Computed values

With GGA-PBEsol, we obtain for the (001) face of epsilon-FeSi (space group P2₁3) (4.4 Å thick) (remark: doubtful) a work function of 4.64 eV.
Calculations on the (110) face of tantalum telluride TaTe₄ (space group P4/mcc) (18.4 Å thick) with LDA yield a work function of 4.18 eV.
Calculations on the (110) face of B1 InN (9.8 Å thick) with GGA-PBEsol yield a work function of 4.49 eV.
With r²SCAN, we obtain for a (0001) film of NbSi2 (about 9 Å thick, with V for the outermost Nb) a work function of 4.13 eV.